First-principles data

## BaMgS2, (001) film, about 9 Å thick (on the ordered crystal's own axes), with Ca for the outermost Ba
DFT-HSE06 results
E_vac − E_VBM: 5.63 eV

## Sr2Cu4GeP3 [P-4m2], Sb substituting for P (4-fold site), 1 in 12
DFT-PBEsol results
substitution energy: 0.44 eV

## P63/mmc C(0001) on R-3 NaBiO3(0001)
r2SCAN+rVV10 results
minimum interfacial distance: 2.68 Å
dipole potential step across the interface: -0.0620 eV

## Cr4Mn6AlIn [P4/mmm], (1,1) superlattice
DFT-HSE06 results
DOS within ~0.4 eV of EF: 0.267 states/eV per atom

## Pd5AgS [P4/mmm]
PET-OMat-S (machine-learned potential) results
mean atomic volume: 15.8 Å3/atom

## NdTmS3 [P21/m]
DFT-r2SCAN results
shear modulus of elasticity: 41.6 GPa
modulus of elasticity: 107 GPa
Poisson's ratio ν: 0.29
density: 5.99 g/cm³
B: 83.2 GPa
A^U: 0.16

## La2Pd4Ge3Bi [P-4m2]
DFT-r2SCAN results
6p orbital population per Bi atom (occupied states): 3.2
centroid of the occupied Bi 6p PDOS (EF = 0): -3.59 eV

## Cr2O5 [Cmcm]
r2SCAN+U+rVV10 results
zz component of the Cr electric-field-gradient tensor in its principal axis system: 10.7 ×10²¹ V/m²
EFG asymmetry (Cr): 0.47
modulus of the chromium nuclear quadrupole coupling e²Qq/h: 38.9 MHz
highest nuclear quadrupole resonance frequency of chromium: 20.1 MHz

## L12 ScAl3
DFT-r2SCAN results
absorption cross section per unit volume of a small sphere in water from 400 to 700 nm: 9.6 μm²/μm³
absorption cross section per unit volume of a small sphere in water from 700 to 1350 nm: 5.1 μm²/μm³

## SrLaCu10 [Pmmm]
DFT-r2SCAN results
hyperbolic bandwidth: 0.00 eV
mean imaginary part of the interband dielectric function from 800 to 2500 nm: 41

## AgNbO3 [Cmcm], p-type carriers
HSE06 + spin-orbit coupling results
largest ratio of power factor to scattering time at 300 K: 24 ×10¹⁰ W/(m K² s)
largest ratio of power factor to scattering time at 600 K: 37 ×10¹⁰ W/(m K² s)
largest ratio of power factor to scattering time at 900 K: 37 ×10¹⁰ W/(m K² s)

## V2GaGe [P63/mmc]
PET-OMAD-S (machine-learned potential) results
formation energy from the elements: 0.08 eV per atom

## Ag2SnV3S6 [P-62m]
DFT-r2SCAN results
zz component of the Ag electric-field-gradient tensor in its principal axis system: -6.74 ×10²¹ V/m²
EFG asymmetry (Ag): 0.03
zz component of the Sn electric-field-gradient tensor in its principal axis system: 10.5 ×10²¹ V/m²
EFG asymmetry (Sn): 0.06
zz component of the V electric-field-gradient tensor in its principal axis system: -3.87 ×10²¹ V/m²
EFG asymmetry (V): 0.16

## CuInTe2 [I-42d]
HSEsol results
C33: 71.5 GPa
C44: 30.9 GPa
C66: 31.4 GPa

## LiMg2InSe4 [Pmn21], self-trapped electron polaron
r2SCAN+rVV10 results
remark: no self-trapped carrier was found
polaron stabilization energy: 0.00 eV

## Y2Te3 [Fddd]
r2SCAN+rVV10 results
formation energy from the elements: -1.68 eV per atom

## V2O5 [Cmcm], Li_i center, in equilibrium with the host's decomposition products
r2SCAN+rVV10 with HSE06 band edges results
defect formation energy at mid-gap: 0.01 eV

## CaMgO4 [P-1], P-1 order with 58% unlike pairs
MACE-MPA-0 (machine-learned potential) results
formation energy from the elements: -1.95 eV per atom

## CaLaGa3OS6 [P21]
DFT-HSE06 results
ε∞: 4.86
index of refraction (n): 2.20
refractive index anisotropy (Δn): 0.074
reflectance in the transparent region below the gap: 0.141
clamped-ion polarisability: 35.4 Å³ per formula unit

## Y5Sc4 [I4/mmm]
DFT-r2SCAN results
hyperbolic bandwidth: 0.00 eV
mean imaginary part of the interband dielectric function from 800 to 2500 nm: 32

## SnH2F2 [C2/c]
HSE06+D3(BJ) results
calculated bandgap: 6.48 eV

## Sr9HO8 [I4/mmm]
r2SCAN+rVV10 results
shear modulus of elasticity: 55 GPa
modulus of elasticity: 137 GPa

## double perovskite Ba2InNbO6, neutral V_O center, in the oxygen-rich limit
DFT-r2SCAN results
formation energy E_f: 5.05 eV

## Mg6RuTe2 [P-62m], 99Ru Mössbauer spectrum
DFT-r2SCAN results
ruthenium isomer shift referenced to metallic ruthenium: -0.44 mm/s
ruthenium nuclear quadrupole coupling e²Qq: 1.12 mm/s
zz component of the Ru electric-field-gradient tensor in its principal axis system: 14.5 ×10²¹ V/m²
EFG asymmetry (Ru): 0.00

## Zr6CoPd [I4/mmm]
DFT-r2SCAN results
d ln M/d ln V: 1.26
B: 109 GPa

## NaCaPuBr6 [P-31c]
r2SCAN+U results
valence band edge splitting ΔEv between spin channels: 0.92 eV
spin splitting between the conduction band edges: 1.70 eV

## Pb3O4 [Pbam], Cu substituting for Pb (site 2 of 2), 1 in 12
DFT (LDA) results
remark: doubtful: it includes the strain energy of another functional's geometry
substitution energy: 1.94 eV

## ZrV2O6 [Cm]
r2SCAN+U results
d ln M/d ln V: 0.26
B: 159 GPa

## Ba2Cd2Au4ZnHg [C222]
DFT-r2SCAN results
lowest optical-branch frequency at the BZ center (negative for an imaginary mode): 21.85 1/cm

## Mo15Se19 [P63/m]
DFT-r2SCAN results
formation energy from the elements: -0.58 eV per atom

## K2ThBr4Cl2 [C2/m]
r2SCAN+rVV10 results
DOS effective mass md* of the conduction band: 20 m0
effective density of states in the conduction band at 300 K: 2.2e+21 per cm³
energy separation to the next conduction band: 0.16 eV
effective mass of a hole (m*h): 2.1 m0
valence band DOS mass: 4.4 m0
valence-band effective DOS at 300 K: 2.3e+20 per cm³

## SrNi2Al9 [I41/amd]
DFT-r2SCAN results
λ at the reflectance dip: 390 nm
reflectance at the dip: 59 %